Computed values

At the r2SCAN level, CsGeB$_3$O$_7$ [Pna2$_1$] shows a distance to the next valence band of 0.00 eV.
At the r2SCAN+rVV10 level, Li$_2$CdSnBr$_6$ [R3] shows a distance to the next valence band of 0.97 eV.